Computed values

formula & symmetry & method & volume [Å³/atom] \\
\hline
ZnTi₂Zr₂ & Cmmm, orthorhombic & HSE06 & 19 \\
NiSc₂Si₃ & Amm2, orthorhombic & r2SCAN & 15 \\